First-principles data

| crystal | space group | functional | result |
|---|---|---|---|
| Al5GaAs6 | Cm, No. 8 | PBE | conventional cell volume (24 atoms) 567.6 Å³ |
| Cd3S2Se | Cmc2_1, No. 36 | PBEsol | conventional cell volume 618.9 Å³; number of atoms in the cell 24 |
| Re2B | P63/mmc | r2SCAN+rVV10 | conventional cell volume (6 atoms) 71.40 Å³; volume per atom 11.90 Å³ |
| NbAgO2F2 | Cmmm, No. 65 | r²SCAN | conventional cell volume 172.0 Å³; number of atoms in the cell 12 |
| Nd5Pr3Ni2Cd2 | F-43m | PBE | conventional cell volume (96 atoms) 2731 Å³ |
| B20 nickel monosilicide | - | SCAN | conventional cell volume (8 atoms) 88.05 Å³; volume per atom 11.01 Å³ |
| RbBrF6 (rubidium hexafluorobromate(V)) | R-3m, No. 166 | r²SCAN | conventional cell volume (hexagonal axes, 24 atoms) 395.1 Å³ |
| Ca4AuAgN2 | Amm2 | r²SCAN | conventional cell volume 318.0 Å³; number of atoms in the cell 16; volume per atom 19.88 Å³ |
| NbTaS5 | I4mm, No. 107 | SevenNet-0 (machine-learned potential) | conventional cell volume 480.6 Å³; number of formula units Z 2 |
| Al3InAs4 | P-43m, No. 215 | r²SCAN | conventional cell volume 193.0 Å³; number of formula units Z 1 |
| half-Heusler ZrNiSn | F-43m | PBEsol | conventional cell volume 223.6 Å³; number of formula units Z 4 |
| Cd4PTe2Br | Pmm2 | PET-OMat-S+D3(BJ) (machine-learned potential) | conventional cell volume 257.7 Å³; number of formula units Z 1 |